Calculated properties

formula, space group, method, result
Co3Ni, I4/mmm, r2SCAN meta-GGA, volume of the unit cell (Z = 4) 170.7 Å³; volume per atom 10.67 Å³
Mg2Zn3Sn, P63/mmc, r2SCAN meta-GGA, volume of the unit cell (12 atoms) 231.7 Å³
AgZnN, P63/mmc, GGA-PBEsol, conventional cell volume (6 atoms) 79.01 Å³
DyCoGa, Pnma, GGA-PBE, cell volume V 213.0 Å³; number of formula units Z 4
CaMgHf2O6, Imm2, GGA-PBEsol, unit-cell volume (20 atoms) 242.9 Å³
CuU3O10, P-1, r2SCAN+U, volume of the conventional unit cell (Z = 1) 206.4 Å³; volume per atom 14.74 Å³
WCoB, Pnma, r2SCAN meta-GGA, cell volume (Z = 4) 121.0 Å³
MgPt2Co, C2/m, r2SCAN meta-GGA, cell volume 114.9 Å³; number of formula units Z 2
CsTlBr3, Fm-3m, r2SCAN+rVV10, unit cell volume 1542 Å³; number of formula units Z 8; volume per atom 38.54 Å³
Zn6SnO8, Fm-3m, PET-OMAD-S (machine-learned potential), unit cell volume (60 atoms) 638.7 Å³
AlB2P3, Cmcm, rev-vdW-DF2, unit cell volume 422.6 Å³; number of formula units Z 4
Y3Ga2SiGe, Cm, r2SCAN+SOC, volume of the unit cell (14 atoms) 306.0 Å³; volume per atom 21.86 Å³
FeBrF, P21/c, r2SCAN+rVV10, cell volume V (Z = 4) 228.4 Å³
Re4AsP3, R3, r2SCAN meta-GGA, cell volume V (hexagonal axes) 350.2 Å³; number of atoms in the cell 24
NaLa2O3H, Immm, GGA-PBEsol, cell volume V 189.5 Å³; number of atoms in the cell 14; volume per atom 13.53 Å³
Ca7Sn16TcO32, Cm, r2SCAN meta-GGA, conventional cell volume 1716 Å³; number of formula units Z 2